Computed values

TeO3 (R-3c) / derived from diffusion Monte Carlo on cohesion (with LDA's fixed nodes) and from the RPA on formation and cohesion (on r²SCAN's orbitals) / amount by which the random phase approximation underestimates the cohesive energy -0.14 eV/atom